Simulation summary

## LiNO₂ [Imm2]
revPBE0 results
computed smallest valence-to-conduction band gap at the same k-point: 5.196 eV

## CsRbCa2Bi2 [P4mm]
HISS+SOC results
computed smallest valence-to-conduction band gap at the same k-point: 1.305 eV